Compound & Space group & System & Method & Result & experiment \\
\hline
Ir3La5 & P4/ncc, #130 & - & r²SCAN & E_hull 0.0 meV atom⁻¹; atomisation energy per atom 5.86 eV/atom; Fermi-level density of states 0.82 per eV per atom; band-structure Sommerfeld coefficient γ_band 15.52 mJ/(mol K²); D_calc 9.72 g cm⁻³; formation energy E_f calculated with spin–orbit coupling (SOC) -0.710 eV/atom & - \\
MnNiP & P-62m, #189 & - & r²SCAN & E_hull 0.0 meV atom⁻¹; atomisation energy per atom 4.39 eV/atom; Fermi-level density of states 0.26 per eV per atom; band-structure Sommerfeld coefficient γ_band 1.86 mJ/(mol K²); D_calc 6.79 g cm⁻³ & - \\
Ag2Ga8Pd3 & P2/m, #10 & - & r²SCAN & E_hull 80 meV atom⁻¹; atomisation energy per atom 3.38 eV/atom; Fermi-level density of states 0.30 per eV per atom; band-structure Sommerfeld coefficient γ_band 9.1 mJ/(mol K²); D_calc 8.10 g cm⁻³ & - \\
InSeTe2 & P2_1/m, #11 & - & r2SCAN+rVV10 & heat capacity C_v at 50 K 52.8 J/(mol K); heat capacity C_v at 100 K 81.2 J/(mol K); heat capacity C_v at 200 K 94.4 J/(mol K); heat capacity C_v at 298 K 97.2 J/(mol K); heat capacity C_v at 600 K 99.2 J/(mol K); heat capacity C_v at 1000 K 99.6 J/(mol K) & - \\
YRh3P2 & C2/m & - & r²SCAN & E_hull 13 meV atom⁻¹; atomisation energy per atom 5.70 eV/atom; Fermi-level density of states 0.28 per eV per atom; band-structure Sommerfeld coefficient γ_band 3.90 mJ/(mol K²); D_calc 8.28 g cm⁻³ & - \\
Pt3V & P6_3/mmc, #194 & - & PBEsol+DMFT & Sommerfeld coefficient γ 22.980 mJ/(mol K²) & - \\
CGe2W2Y2 & C2/m, #12 & - & r²SCAN & E_hull 51 meV atom⁻¹; atomisation energy per atom 6.21 eV/atom; Fermi-level density of states 0.25 per eV per atom; band-structure Sommerfeld coefficient γ_band 4.13 mJ/(mol K²); D_calc 9.21 g cm⁻³; formation energy E_f calculated with spin–orbit coupling (SOC) -0.550 eV/atom & - \\
B8Fe3Ta7 & P6/mmm, #191 & - & r²SCAN & E_hull 0.0 meV atom⁻¹; atomisation energy per atom 7.36 eV/atom; Fermi-level density of states 0.23 per eV per atom; band-structure Sommerfeld coefficient γ_band 9.7 mJ/(mol K²); D_calc 12.9 g cm⁻³; formation energy E_f calculated with spin–orbit coupling (SOC) -0.739 eV/atom & - \\
Na2CS3 & C2/c & - & r²SCAN & vibrational entropy at 50 K 27.0 J/(mol K); vibrational entropy at 100 K 70.8 J/(mol K); vibrational entropy at 200 K 137.4 J/(mol K); vibrational entropy at 298 K 184.8 J/(mol K); vibrational entropy at 600 K 277.8 J/(mol K); vibrational entropy at 1000 K 351.6 J/(mol K) & - \\
InNb6Tl & Pm-3, #200 & 1/1 superlattice & PBEsol+DMFT & Sommerfeld coefficient γ 37.872 mJ/(mol K²) & - \\
AsFe & - & thin film exposing the (001) face, t ≈ 9 Å, outermost As atoms replaced with Sb & PBEsol+DMFT & Sommerfeld coefficient γ 33.68 mJ/(mol K²) & - \\
MoV5 & P-3m1, #164 & - & r²SCAN & E_hull 3 meV atom⁻¹; atomisation energy per atom 4.89 eV/atom; Fermi-level density of states 1.12 per eV per atom; band-structure Sommerfeld coefficient γ_band 15.78 mJ/(mol K²); D_calc 7.05 g cm⁻³ & - \\
CaLaNi6Pt2B2 & P6/mmm & - & r²SCAN & E_hull 74 meV atom⁻¹; atomisation energy per atom 5.29 eV/atom; Fermi-level density of states 0.36 per eV per atom; band-structure Sommerfeld coefficient γ_band 10.2 mJ/(mol K²); D_calc 9.69 g cm⁻³; formation energy E_f calculated with spin–orbit coupling (SOC) -0.481 eV/atom & - \\
CrCl2 & Pnnm & - & r2SCAN+U & heat capacity C_v at 50 K 24.9 J/(mol K); heat capacity C_v at 100 K 45.9 J/(mol K); heat capacity C_v at 200 K 63.9 J/(mol K); heat capacity C_v at 298 K 69.3 J/(mol K); heat capacity C_v at 600 K 73.5 J/(mol K); heat capacity C_v at 1000 K 74.4 J/(mol K) & heat capacity 71.17 J/(mol K) (298.15 K) \\
AgAl4Ga3La2 & P-4m2, #115 & - & r²SCAN & E_hull 13 meV atom⁻¹; atomisation energy per atom 3.88 eV/atom; Fermi-level density of states 0.23 per eV per atom; band-structure Sommerfeld coefficient γ_band 5.4 mJ/(mol K²); D_calc 5.68 g cm⁻³ & - \\
BaPt(SO4)2 & C2/m & - & r²SCAN & vibrational entropy at 50 K 36 J/(mol K); vibrational entropy at 100 K 91 J/(mol K); vibrational entropy at 200 K 181 J/(mol K); vibrational entropy at 298 K 252 J/(mol K); vibrational entropy at 600 K 414 J/(mol K); vibrational entropy at 1000 K 552 J/(mol K) & - \\